At the Boltzmann equation in r²SCAN+rVV10 level, MnAl2O4 spinel (Fd-3m) (remark: without scattering by spins) shows a r2SCAN Boltzmann-transport lattice thermal conductivity anisotropy (highest/lowest direction) at 300 K of 1.00, a lowest directional κL at 300 K (r2SCAN, phonon BTE) of 17.75 W/(m·K) and an orientation-averaged phonon thermal conductivity at 300 K from r²SCAN Boltzmann transport calculations of 17.75 W/(m·K).